Compound  Space group  Functional  Remark  Total spin moment [μB/formula unit]
NbFe$_{3}$  Pm$\bar{3}$m, no. 221  r2SCAN+SOC  another spin order may be lower  4.78
CaZn(SCN)4  P-1  r2SCAN  -  0.00
InGaS2  Pnma  r2SCAN+rVV10  -  0.00
YBi3O6  Ia-3  r2SCAN+U  -  0.00
AcPaPt$_{2}$P$_{2}$  P$\bar{3}$m1, no. 164  r2SCAN  -  0.00
CsFeSnTe$_{3}$  Fmmm, no. 69  r2SCAN+rVV10  -  0.00
ZrAl3-type MnPd$_{3}$  -  PBE  -  0.00
Al2BN3  C2  r2SCAN  -  0.00
Rb$_{2}$NiCl$_{5}$  I4mm, no. 107  r2SCAN  -  1.00
CsHoCdTe$_{3}$  Cmcm, no. 63  r2SCAN+rVV10  4f moments left out  0.00
rubidium tetrafluoroaluminate  P6$_{2}$22, no. 180  PBE  -  0.00
Cs$_{3}$AgCd$_{2}$F$_{9}$  P$\bar{3}$m1, no. 164  r2SCAN  -  1.00
In$_{2}$SnTe  I$\bar{4}$2d, no. 122  HSE06  -  0.00
TiNb$_{2}$Ge$_{2}$  Pmc2$_{1}$, no. 26  r2SCAN  -  0.00
TaTeSe  P6$_{3}$mc, no. 186  optB86b-vdW  -  0.00
CsCuCd$_{2}$Ga$_{6}$Sn$_{8}$Te$_{8}$  R$\bar{3}$m, no. 166  r2SCAN+rVV10  -  0.00
KMgHF2  P4mm  r2SCAN+rVV10  -  0.00
ScTi$_{4}$Zn$_{5}$  P4/mmm, no. 123  r2SCAN  -  0.00
Y$_{3}$Ir  Cmcm, no. 63  r2SCAN  -  0.34
Ba$_{2}$CoCrO$_{5}$  Ima2, no. 46  PBE+U  -  0.00
CdBeS2  Pna21  HSE06  -  0.00
cesium tetraiodomercurate  P2$_{1}$/m, no. 11  r2SCAN  -  0.00
AcNiSn$_{2}$  Cmcm, no. 63  r2SCAN  -  0.00
RhPd$_{15}$Bi$_{4}$  P4/mmm, no. 123  r2SCAN  -  0.00